Within DFT (PBEsol), Mn5Al (Cmmm) is found to have a conventional cell volume (12 atoms) of 132.7 Å³ and a volume per atom of 11.06 Å³.
Within MACE-MPA-0 (machine-learned potential), MnO (manganese(II) oxide) (R-3m) (remark: doubtful) is found to have a conventional cell volume (hexagonal axes) of 70.05 Å³, a number of atoms in the cell of 6 and a volume per atom of 11.68 Å³.